DFT results

SG4 run on PbPt8 (#139) finished: unit cell volume = 282.9 Å³, number of atoms in the cell = 18
PET-OMAD-S (machine-learned potential) run on GeSi3 (P3m1) finished: unit cell volume (4 atoms) = 82.36 Å³
PBEsol run on LiZn13 (#226) finished: unit cell volume (112 atoms) = 1728 Å³
r²SCAN run on Li2NaRh3Sn3Zr3 (#44) finished: unit cell volume (24 atoms) = 412.0 Å³, volume per atom = 17.17 Å³
r²SCAN run on Ir8Ru (#139) finished: unit cell volume (Z = 2) = 255.7 Å³, volume per atom = 14.21 Å³
PBEsol run on AlIr2Si2 (#164) finished: unit cell volume = 73.35 Å³, number of atoms in the cell = 5
r²SCAN run on NiAg2Cu5 (Pmmm) finished: unit cell volume (Z = 1) = 102.9 Å³
r2SCANh run on LiLu15O40Ti7W (#1) finished: unit cell volume = 889.0 Å³, number of atoms in the cell = 64
rev-vdW-DF2 run on ScGe2SbTe5 (P3m1) finished: unit cell volume = 262.3 Å³, number of atoms in the cell = 9
r2SCAN+U run on F12Fe2Li3Ni (#109) finished: unit cell volume (Z = 4) = 759.6 Å³
r²SCAN run on GeHoPd5 (#123) finished: unit cell volume = 116.5 Å³, number of atoms in the cell = 7
PBEsol run on Br2Cs2I4Nb (#139) finished: unit cell volume (Z = 2) = 694.4 Å³
r²SCAN run on TiAuSi2 (P4/mmm) finished: unit cell volume (Z = 1) = 59.88 Å³, volume per atom = 14.97 Å³
PBEsol run on TaNbC2 (R-3m) finished: unit cell volume (hexagonal axes) = 131.8 Å³, number of formula units Z = 3
PBEsol run on GeO8SnTi2 (#71) finished: unit cell volume = 253.9 Å³, number of atoms in the cell = 24
PBEsol run on AgInSe4Zn2 (#121) finished: unit cell volume (Z = 2) = 395.2 Å³
PET-OMat-S (machine-learned potential) run on Co4HfRu (#216) finished: unit cell volume = 308.1 Å³, number of atoms in the cell = 24
r²SCAN run on Al4Cu3Ni (#123) finished: unit cell volume (8 atoms) = 100.6 Å³
r²SCAN run on MgHfN2 (I41/amd) finished: unit cell volume (16 atoms) = 178.4 Å³
PET-OMat-S (machine-learned potential) run on Zn6S3TeSe2 (C2) finished: unit cell volume = 546.6 Å³, number of formula units Z = 2, volume per atom = 22.78 Å³
SevenNet-l3i5 (machine-learned potential) run on ClKORb2 (#63) finished: unit cell volume (20 atoms) = 614.5 Å³, volume per atom = 30.73 Å³
SevenNet-0 (machine-learned potential) run on HfSe8TiZr2 (#115) finished: unit cell volume = 278.8 Å³, number of formula units Z = 1
r²SCAN run on Sc6Pd16Ge7 (Fm-3m) finished: unit cell volume = 1886 Å³, number of atoms in the cell = 116
HSE06 run on CuLi2RbS2 (#139) finished: unit cell volume = 263.8 Å³, number of formula units Z = 2, volume per atom = 21.98 Å³
r2SCAN+rVV10 run on tantalum(IV) oxide (TaO2) (#14) finished: unit cell volume (Z = 4) = 138.9 Å³
r²SCAN run on TiNbNi2Si4 (P4mm) finished: unit cell volume = 108.3 Å³, number of atoms in the cell = 8, volume per atom = 13.54 Å³
MACE-MPA-0 (machine-learned potential) run on GeLaPt (#194) finished: unit cell volume = 140.7 Å³, number of formula units Z = 2
PBEsol run on AlGa2N3 (#22) finished: unit cell volume = 265.5 Å³, number of atoms in the cell = 24
PBEsol run on AgAl2Ga4HgY2 (#21) finished: unit cell volume = 379.1 Å³, number of atoms in the cell = 20, volume per atom = 18.95 Å³
r2SCAN+rVV10 run on β-potassium silyl (#62) finished: unit cell volume (Z = 4) = 308.6 Å³, volume per atom = 15.43 Å³
PBE+D3(BJ) run on aluminium trichloride (AlCl3) (#12) finished: unit cell volume = 355.8 Å³, number of atoms in the cell = 16, volume per atom = 22.24 Å³
HSE06+D3 run on F8O16Sb2Te5 (#14) finished: unit cell volume = 748.3 Å³, number of formula units Z = 2, volume per atom = 12.07 Å³